Calculated properties

| formula | symmetry | system | method | result | experimental value |
|---|---|---|---|---|---|
| Cu2MnBr6 | C2/c | - | r2SCAN+U+rVV10 | energy above hull 75 meV/atom; density 4.85 g/cm³ | - |
| KYBeF6 | P21/m | - | r2SCAN | bulk modulus 53 GPa | - |
| CaPd9Sn2 | P4/mmm | - | r2SCAN | states at Fermi level with spin-orbit coupling 0.48 per eV per atom | - |
| SrBe2N2 | I4/mcm | at 300 K | r2SCAN | cubic forces at classical thermal displacements percent of harmonic 14; four phonon percent of heat carrying phonons scattering 8; tunnelling percent of conductivity 2 | - |
| Ca2AuB | R3m | - | rSCAN | volume 25.6 Å³/atom | - |
| Y2ScZn2 | P4/mbm | - | r2SCAN | states at the Fermi level 0.82 per eV per atom | - |
| Si2ON2 (100) surface | Cmc21 | - | r2SCAN+rVV10 | surface energy 2.89 J/m2 | - |
| I41/amd Sn(100) deposited on Pnma TiB(001) | - | - | r2SCAN+rVV10 | work of separation 2.87 J/m²; shortest distance across 2.43 Å; contact potential 0.238 eV | - |
| Hf2VAl | P4/mmm | - | r2SCAN | states at the Fermi level per eV per atom of its element (Hf 5d) 0.50; states at the Fermi level per eV per atom of its element (V 3d) 0.54; states at the Fermi level per eV per atom of its element (Al 3p) 0.16 | - |
| beta-Mn2V2O7 | C2/m | - | r2SCAN+U | energy above hull 0.0 meV/atom; density 3.84 g/cm³ | density 3.8 g/cm³ (thortveitite type, X-ray) |
| Ni5AlSe8 | F-43m | - | r2SCAN | plasma frequency 2.48 eV; rms Fermi velocity 3.47 ×10⁵ m/s; resistivity times mean free path 30.5 ×10⁻¹⁶ Ω m²; spin polarisation of current 100 % | - |
| Ba2GeSb2 | C2/m | - | r2SCAN+rVV10 | interband ε2 (3 eV) 13; interband ε2 (5 eV) 7.6 | - |
| Ag3Cl2F3 | Cm | - | r2SCAN | resistivity times mean free path along worst axis 257 ×10⁻¹⁶ Ω m²; spin polarisation of current 10 % | - |
| Hf2Ru5InB2 | P4/mbm | - | r2SCAN | permittivity at 633 nm (ε1) 12; permittivity at 633 nm (ε2) 16 | - |
| V3Si | I-42m | - | r2SCAN | field gradient Vzz (Si) 2.89 ×10²¹ V/m²; field gradient's asymmetry (Si) 0.30 | - |
| VNi6Al3 | P21/m | - | r2SCAN | nearest neighbours (Ni–Al) 2.41 Å; nearest neighbours (Ni–Ni) 2.46 Å; nearest neighbours (V–Ni) 2.48 Å | - |